rSCAN predicts that Hf6PtAl2 (P-62m) has an atomic volume of 20.0 A^3/atom.